| Formula | Symmetry | System | Method | Result |
|---|---|---|---|---|
| Zr8O3N2 | R-3m | spin-orbit: if heavy | phonons alone in r2SCAN, at 300 K | electron-phonon resistivity ρ_e-ph at room temperature 118.35 uOhm cm; r2SCAN electron mean free path at room temperature, including any spin-orbit correction 2.6 nm |
| Sc3PtCu2 | P-3m1 | spin-orbit: if heavy | the Boltzmann equation for a metal (on r2SCAN's electron-phonon coupling, with PBEsol's spin-orbit correction) | electron-phonon resistivity ρ_e-ph at room temperature 28.50 uOhm cm; phonon-limited resistivity at room temperature along the most conductive direction (r2SCAN, with any spin-orbit correction) 27.96 uOhm cm; ratio of worst-direction to best-direction resistivity in r2SCAN, after any SOC correction 1.06; r2SCAN electron mean free path at room temperature, including any spin-orbit correction 5.7 nm; Drude momentum relaxation time of electrons at room temperature in r2SCAN, with any spin-orbit coupling correction included 10.9 fs; electrical resistivity of a square nanowire 8 nm wide at room temperature (r2SCAN, with any SOC correction) 47.3 uOhm cm |